formula	space group	system	functional	remark	γ_surf [J m-2]
Sr2La2MgTi3O12	No. 1	(1 1 -2) face	r2SCAN	-	1.26
CaZr4S8	No. 166	(01-12) face	r2SCAN+rVV10	-	0.69
Zr4AsN2S	P-6m2	(11-20) surface, 6.8 Å film	PBEsol	-	1.91
TaCrB4	No. 191	(0001) face	r2SCAN	-	2.45
cadmium silicon phosphide	No. 33	(1 1 0) face	r2SCAN+rVV10	-	0.86
Mo2SeS3	P3m1	(10-15) surface	r2SCAN+rVV10	may be polar	1.19
Zr2AlN	No. 166	(11-20) face, 8.0 Å film	HSE06	doubtful: it includes the strain energy of another functional's geometry	1.96
BaRhIn3	No. 65	(1 1 0) face, terminated by half a layer of In, with In and Ba beneath	r2SCAN	-	0.78
Ta4Mn5CoAl2	No. 38	(0 1 1) face	r2SCAN	-	2.54
KLaO(CO3)	No. 187	(21-30) face	PBEsol	-	0.51
CaCdSeS	No. 156	(11-20) face	r2SCAN+rVV10	-	0.54
Sb2As2Se3	No. 166	(10-14) face	r2SCAN+rVV10	-	0.43